Computed values

At the r²SCAN with HSE06 band edges level, In replacing Cd in Cd<sub>2</sub>P<sub>6</sub>O<sub>17</sub> (space group P2<sub>1</sub>/c, No. 14) (remark: By its imaginary polar vibration the perfect crystal would distort at 0 K, and these numbers are for the undistorted form) shows a (1+/1−) charge transition level above the VBM of 4.90 eV and a (1+/1−) charge transition level below the CBM of 1.54 eV.